First-principles data

When ZnSb (space group P63/mmc) is calculated with r²SCAN+rVV10, the magnetic moment is 0.00 μB/atom. We ran DFT (r2SCAN) on CuSn3Zr5 (space group P63/mcm, No. 193) and found that its magnetic moment is 0.00 μB/atom. We ran vdW-DF-cx on Ti3IrO (space group Cmcm) and found that its magnetic moment is 0.00 μB/atom. We ran DFT (r2SCAN) on Na2Np2S6V (space group C2/m, No. 12) and found that its magnetic moment is 0.82 μB/atom. When AgCl6CsOs (space group C2, No. 5) is calculated with r²SCAN+rVV10, the magnetic moment is 0.00 μB/atom. When TaW7 (space group P4/mmm) is calculated with DFT (r2SCAN), the magnetic moment is 0.00 μB/atom. In the lab, BaFe12O19 (P63/mmc) shows a saturation moment per atom of 0.625 μB (M-type hexagonal ferrite (magnetoplumbite), 0 K). We ran revPBE+D3 on barium hexaferrite (BaFe12O19) (remark: D3 may have made this false) and found that its magnetic moment is 0.62 μB/atom. We ran DFT (r2SCAN) on Nb3In (space group Pm-3n) and found that its magnetic moment is 0.00 μB/atom. We ran DFT (r2SCAN) on Ca4Mg3H14 (space group P-62m) and found that its magnetic moment is 0.00 μB/atom. We ran DFT (PBEsol) on Ge3NiSr2 (space group Fmmm, No. 69) and found that its magnetic moment is 0.00 μB/atom. When EuAu2Al2 (space group P4/nmm) is calculated with DFT (r2SCAN), the magnetic moment is 0.00 μB/atom. When Ga2MnNb6 (space group P-62m, No. 189) is calculated with DFT (r2SCAN), the magnetic moment is 0.07 μB/atom. We ran HSE06+D3 on Cr2S5Sn2 (space group Pnma, No. 62) and found that its magnetic moment is 0.00 μB/atom. When rhenium ditelluride (space group P-3m1, No. 164) is calculated with rev-vdW-DF2, the magnetic moment is 0.34 μB/atom. We ran r²SCAN+U+rVV10 on Ni(BF4)F (space group P-1) and found that its magnetic moment is 0.00 μB/atom. We ran DFT (r2SCAN) on AsCoPt5 (space group P4/mmm, No. 123) and found that its magnetic moment is 0.00 μB/atom.